First-principles data

Q: What does r²SCAN+rVV10 give for K7O2I2Cl (I4/mmm)?
A: The energy spacing of the two uppermost valence bands is 0.00 eV.

Q: What does Boltzmann equation in r²SCAN+rVV10 give for tetragonal CuGaGe2P4 (P-42m) (temperature: 300)?
A: The average lattice thermal conductivity at 300 K (r2SCAN+rVV10) is 59.9 W/mK, the worst-direction phonon thermal conductivity kph at 300 K (Boltzmann transport, r2SCAN) is 56.94 W/mK, the max/min LTC anisotropy at 300 K (DFT-r2SCAN + BTE) is 1.08, the r2SCAN Boltzmann-equation mean phonon linewidth relative to frequency at 300 K is 0.49 % and the Wigner coherence term as a fraction of the total lattice thermal conductivity at 300 K (r2SCAN, Boltzmann transport) is 0.16 %.

Task: estimate the HSE06 result for FeTi3Sn2(PO4)6 (P1).
Answer: high-frequency dielectric constant 3.47, refraction index 1.86, birefringence δ 0.040, sub-bandgap reflectance 0.091 and electronic contribution to the polarizability 50.9 Å³ per formula unit

Q: What does r²SCAN give for CaMnF6 (R-3) (+1.5% biaxial strain in the (0001) plane, other dimensions held) (remark: doubtful: it relaxed to a cell whose proportions differ from the given one's by over 8%; without LO-TO splitting)?
A: The highest Γ-point phonon frequency is 632 cm^-1.